Within r²SCAN+U, Cu3WO5 [Pmmm] is found to have a largest atomic moment of 0.54 μB, a magnetisation of 0.00 T, a size of the spin polarisation at Fermi level of 0.00 % and a lead of parallel spins over the best other order of -9 meV per magnetic atom. Within HSE06+D3, α-Fe<sub>2</sub>O<sub>3</sub> is found to have a largest atomic moment of 3.92 μB, a magnetisation of 0.00 T and a lead of parallel spins over the best other order of -256 meV per magnetic atom. When it is measured, the ordered moment is 5 μB (α, corundum, for Fe) and the saturation magnetisation is 0.00264 T (hematite, 273 K, weak moment of canted antiferromagnet).